r2SCAN+rVV10 gives monoclinic LaAg(IO3)4 in Cc, monoclinic a mean Bader basin volume (Ag) of 18.8 Å³, a mean Bader basin volume (La) of 17.8 Å³, a mean Bader basin volume (I) of 16.8 Å³ and a mean Bader basin volume (O) of 15.1 Å³.
GGA-PBEsol gives tetragonal ordered In0.8Al0.2Bi in I-4, tetragonal a theoretical band gap of 0.0 eV.
r²SCAN predicts that YSc2Ag2 in P4/mbm has a volume of 23 Å³ per atom.
MACE-MPA-0 (machine-learned potential) gives tetragonal Sr2CuInO3Se in P4/nmm, tetragonal (remark: without LO-TO splitting) a top optical phonon of 581 cm⁻¹.
r2SCAN+U gives tetragonal ZnMnWO6 in P42nm, tetragonal a mean electron mass of 1.60 electron masses.
r2SCAN+rVV10 predicts that monoclinic LiBa2GaSe4 in P21/m, monoclinic has an energy above hull of 5 meV/atom, a cohesive energy of 4.22 eV/atom and a density of 4.95 g/cm³.
r²SCAN predicts that monoclinic K2RuF8 in C2/m, monoclinic has an electron density of states mass of 28 m_e, an effective density of conduction states at 300 K of 3.6e+21 per cm³, a distance to the next conduction band of its spin of 0.09 eV, a hole density of states mass of 22 m_e, an effective density of valence states at 300 K of 2.6e+21 per cm³ and a distance to the next valence band of its spin of 0.08 eV.
r2SCAN+rVV10 gives rhombohedral manganese bismuth telluride in R-3m, rhombohedral an energy above hull of 12 meV/atom, a cohesive energy of 2.99 eV/atom, a density of 7.30 g/cm³ and a formation energy with spin-orbit coupling of -0.285 eV/atom.
PET-OMat-S (machine-learned potential) gives Zr3P4 in I-43d an energy of formation of -1.1 eV per atom.
GGA-PBEsol gives aluminum-site lead in tetragonal NiCuZnAl in P4mm, tetragonal (1 out of 8) a substitution energy of 2.7 eV.
r2SCAN+rVV10 gives Am3AsSe2 in Immm a states at Fermi level with spin-orbit coupling of 1.52 per eV per atom.
r2SCAN with HSE06 band edges predicts that beryllium-site aluminum in monoclinic ordered BeGeAs1.5P0.5 in C2, monoclinic (in the growth environment that most promotes this defect) has a formation energy with Fermi level at valence band top (charge +1) of -0.05 eV and a formation energy with Fermi level at valence band top (charge 0) of 1.25 eV.